DFT results

- NaScAs2O7 in C2: DFT-r2SCAN average volume per atom 13.1 Å³/atom
- Fr2TeCl4 in I4/mmm: r²SCAN+rVV10 average volume per atom 39.3 Å³/atom